DFT results

Compound	Space group	Method	Remark	Result
Ir7Mn2	P-31m	GGA-PBEsol	not the ground state	cell volume 120.9 Å³; number of formula units Z 1
NaCuO	P4/mmm	GGA-PBEsol	-	unit cell volume (Z = 1) 42.02 Å³
Y2PtCu	Fm-3m	PET-OMAD-S (machine-learned potential)	-	cell volume (16 atoms) 322.9 Å³; volume per atom 20.18 Å³
MnPt3O6	Cmmm	r²SCAN	-	unit cell volume 228.0 Å³; number of atoms in the cell 20
NbSi2C3	P3m1	GGA-PBEsol	-	unit cell volume 69.28 Å³; number of formula units Z 1; volume per atom 11.55 Å³
Sc6Fe2Sn	Immm	r²SCAN	-	volume of the unit cell (36 atoms) 754.2 Å³
Zn3S2Se	P3m1	LDA	-	conventional cell volume (12 atoms) 235.0 Å³
Na3Au3Bi2	R-3m	r²SCAN+rVV10	-	unit cell volume (hexagonal axes) 602.2 Å³; number of atoms in the cell 24
Ca3Zr2Ta2N8	C2	r²SCAN	-	unit-cell volume (30 atoms) 405.3 Å³; volume per atom 13.51 Å³
MgIn2S4	Fd-3m	r²SCAN+rVV10	-	unit cell volume 1247 Å³; number of atoms in the cell 56
TaTi5Fe2	P-4m2	GGA-PBEsol	-	unit cell volume (8 atoms) 116.3 Å³; volume per atom 14.54 Å³
LiSn	R-3	r²SCAN	-	unit cell volume (hexagonal axes) 876.6 Å³; number of atoms in the cell 36
Au3Sb	Pmm2	GGA-PBEsol	-	unit cell volume (Z = 1) 76.40 Å³
ScHfSi	P63/mmc	GGA-PBEsol	-	cell volume (6 atoms) 107.7 Å³
Ca6Ta7N14	P-1	r²SCAN	-	cell volume (Z = 1) 334.0 Å³; volume per atom 12.37 Å³
La3Hg2Sn4	C2/m	PET-OMAD-S (machine-learned potential)	-	volume of the conventional unit cell 512.9 Å³; number of atoms in the cell 18; volume per atom 28.49 Å³
La2HgO4	C2/m	r²SCAN	-	volume of the conventional unit cell (28 atoms) 495.3 Å³
Ho2PdGe6	Amm2	r²SCAN	-	unit cell volume 354.6 Å³; number of atoms in the cell 18
CuSi2P3	Cc	r²SCAN+rVV10	-	unit cell volume (24 atoms) 425.0 Å³
wurtzite MgSe	P63mc	r²SCAN+rVV10	-	cell volume V (Z = 2) 104.2 Å³
Ca2Pd2Mg	Immm	MACE-MPA-0 (machine-learned potential)	-	unit cell volume (Z = 2) 231.1 Å³
Cs2NaBi	Cmcm	r²SCAN+rVV10	-	cell volume V 784.6 Å³; number of atoms in the cell 16
Ba2PdCu	Amm2	MACE-MPA-0 (machine-learned potential)	-	cell volume 262.0 Å³; number of atoms in the cell 8; volume per atom 32.75 Å³
MgCd3Zn2Se6	P3m1	GGA-PBEsol	-	unit cell volume 309.9 Å³; number of formula units Z 1